Simulation summary

With r2SCAN+rVV10 and r2SCAN, we obtain for AsSF (space group P21/m) a valence-band Fröhlich constant of 1.66, a hole polaron binding energy of 68 meV, an effective mass of the hole polaron of 1.9 m_e and an average ħω_LO of 37 meV. With r2SCAN+U+rVV10, we obtain for CsAgMn$_2$I$_8$ (space group R-3) a n(I 5p) per atom summed over filled states of 5.4 and an occupied I 5p band centre relative to E$_F$ of -1.71 eV.